{"compound": "TiTaO4", "space_group": "I4_1md", "system": "gap: HSE06, wavelength: 589, thickness: 500", "method": "r2SCAN+U", "theoretical Kane energy parameter of the lowest vertical band-to-band transition [eV]": 0.00}